| Compound | Space group | Method | Remark | Result |
|---|---|---|---|---|
| Co4Hf2Sc2Ge7 | I4/mmm | PBE | - | conventional cell volume (Z = 4) 912.0 Å³ |
| Magnéli phase purple tungsten oxide | - | revPBE+D3 | - | unit cell volume (67 atoms) 896.5 Å³ |
| Nb3O2Te4 | C2/m | r²SCAN+rVV10 | - | volume of the unit cell (Z = 2) 439.6 Å³ |
| Rh2NbZr2 | Immm | HSE06 | - | cell volume (Z = 2) 186.8 Å³ |
| AlSr4P4 | P4_2/nmc | r²SCAN+rVV10 | - | volume of the conventional unit cell (18 atoms) 488.9 Å³; volume per atom 27.16 Å³ |
| Cd3HgSe3Te | P3m1 | HSE06 | - | cell volume V 244.7 Å³; number of atoms in the cell 8 |
| BST 50/50 (BaSrTi2O6) | Amm2 | PET-OMat-S+D3(BJ) (machine-learned potential) | - | unit cell volume 251.2 Å³; number of atoms in the cell 20 |
| Ni2Co4Mn | Cm | r²SCAN | doubtful | cell volume 156.1 Å³; number of atoms in the cell 14 |
| PtSrSi4O10 | P4/ncc | HSE06 | - | cell volume (Z = 4) 880.6 Å³; volume per atom 13.76 Å³ |
| CaAl2HfO6 | R32 | PBEsol | - | unit cell volume (hexagonal axes, Z = 3) 295.1 Å³; volume per atom 9.835 Å³ |
| Rh3Ag | Cmmm | N12 | - | volume of the unit cell 115.3 Å³; number of formula units Z 2 |
| AlB3P2As2 | Cmm2 | LAK | - | cell volume (16 atoms) 242.8 Å³; volume per atom 15.17 Å³ |
| BaNa2GeTe4 | I-42m | r²SCAN+rVV10 | - | unit-cell volume 515.2 Å³; number of atoms in the cell 16; volume per atom 32.20 Å³ |
| IrMgLi2Si | R3m | r²SCAN | - | unit-cell volume (hexagonal axes) 212.7 Å³; number of formula units Z 3 |
| Th2SbN | P4/nmm | r²SCAN | - | cell volume (Z = 2) 198.6 Å³ |
| LaZn2Si2 | I4/mmm | r²SCAN | - | unit cell volume (10 atoms) 186.3 Å³ |
| KAsF4 | C2 | r²SCAN | - | volume of the unit cell (Z = 2) 204.3 Å³ |
| beryllium (Be) | P6_3/mmc | revTPSS | - | cell volume V 15.76 Å³; number of atoms in the cell 2 |
| In2VZr3C2 | P3m1 | PBEsol | - | unit cell volume (Z = 1) 133.5 Å³ |
| Al3AuY3 | C2/m | r²SCAN | - | cell volume 656.9 Å³; number of atoms in the cell 28 |
| trimagnesium diantimonide (Mg3Sb2) | P-3m1 | r²SCAN | - | cell volume V 130.4 Å³; number of formula units Z 1 |
| Nb2V2CN3 | P3m1 | PET-MAD-S 1.6 (machine-learned potential) | - | cell volume 78.97 Å³; number of atoms in the cell 8 |
| Sr3PbNiO6 | R-3c | r²SCAN | - | cell volume V (hexagonal axes, Z = 6) 926.0 Å³ |
| InSiSe3 | R-3 | vdW-DF-cx | - | cell volume V (hexagonal axes) 738.0 Å³; number of formula units Z 6 |